Calculated properties

crystal & space group & method & result \\
\hline
CsReF$_{6}$ & R$\bar{3}$ & r²SCAN shifted to the HSE06 gap & n(E ⊥ c) at 589 nm 1.27; refractive index n$_{c}$ at 589 nm 1.35 \\
Na$_{3}$PO$_{4}$·3H$_{2}$O & R3 & r²SCAN shifted to the HSE06 gap & n(E ⊥ c) at 589 nm 1.52; refractive index n$_{c}$ at 589 nm 1.54 \\
C7H15NaO7Te & P21 & r²SCAN+rVV10 shifted to the HSE06 gap & RI at 589 nm (along b) 1.73; n at 589 nm along the indicatrix axis 35° from the crystallographic c axis 1.75; principal refractive index at 589 nm (30° from a) 1.79 \\
C$_{24}$H$_{10}$N$_{2}$Na$_{2}$O$_{18}$Zn$_{4}$ & C2/m & r²SCAN+rVV10 shifted to the HSE06 gap & refractive index at 589 nm nearly parallel to a* 1.60; n at 589 nm along the indicatrix axis 6° from the crystallographic c axis 1.86; RI at 589 nm (along b) 1.91 \\